Simulation summary

Calculations on Pt substituting for Ni at the NiSi(010)/Si(001) interface (1.69×10¹⁴ per cm²) with r2SCAN (remark: an idealized interface; this method failed its lab check) yield an n-type SBH of 0.49 eV and a Φ_Bp of 0.29 eV.

With r2SCAN, we obtain for the Al₅V₆Zn (123) surface (Immm, #71) (Al5V6Zn-terminated, with Al5V6Zn beneath) a perpendicular relaxation of the outermost aluminum atoms away from the slab's central plane of 0.15 Å, a perpendicular relaxation of the outermost vanadium atoms away from the slab's central plane of -0.13 Å and a perpendicular relaxation of the outermost zinc atoms away from the slab's central plane of 0.05 Å.

With DD-r²SCANH+SOC, we obtain for CaAl₂O₄ (monocalcium aluminate) (Fd-3m, #227) a theoretical bandgap energy of 7.7 eV.

Calculations on Ba₆Br₂IN₃ (P-3m1, #164) with r²SCAN+rVV10 yield an energy spacing of the two uppermost valence bands of 0.00 eV.

Calculations on the neutral W self-interstitial in Mo₂Se₈VW (Pmm2, #25) (24-atom cell, from the pure elements) with MS-PBEl (remark: doubtful: it includes the strain energy of another functional's geometry) yield a defect formation energy of 4.4 eV.

Calculations on n-type carriers in luzonite-type Ga₃InP₄ with PBEsol on HSE06 bands yield a μ_drift (300 K) of 1800 cm² V⁻¹ s⁻¹, a weighted mobility μ_w at 300 K of 110 cm² V⁻¹ s⁻¹, a diffusion coefficient D at 300 K of 47 cm²/s, a transport relaxation time τ at 300 K of 190 fs, an acoustic-phonon resistivity share ρ_ac/ρ to the nearest 5% of 5 and a 300 K effective mass for conductivity calculations of 0.19 m0.

With r²SCAN+rVV10, we obtain for Br₉Cs₃GaPu₂ (P-3m1, #164) an enthalpy of formation of -1.8 eV/atom.

With r²SCAN+U, we obtain for farringtonite-type Co₂MgO₈P₂ a mean atoms-in-molecules (AIM) basin volume for Mg of 4.8 Å³, a mean atoms-in-molecules (AIM) basin volume for Co of 11.1 Å³, a mean atoms-in-molecules (AIM) basin volume for P of 2.8 Å³ and a mean atoms-in-molecules (AIM) basin volume for O of 15.6 Å³.